First-principles data

At the r²SCAN + spin-orbit coupling level, Mn₃CoPd₁₂ in P4/mmm, tetragonal shows a magnetization due to electron spin of 0.91 T.
According to WC, K₄Na₂AsBi in P-6m2, hexagonal has a volume of 35.5 A^3/atom.
At the vdW-DF-cx level, n = 2 Ruddlesden–Popper Sr₃Ti₂O₇ (+1.5% biaxial (100) strain at constant perpendicular cell length) shows a calculated smallest valence-to-conduction band gap at the same k-point of 2.218 eV.
At the DFT (r2SCAN) level, olivine Lu₂ZnS₄ shows an electron effective mass me* along the b direction of 0.43 m₀, an a-axis electron effective mass of 0.48 m₀ and a me* along c of 2.4 m₀.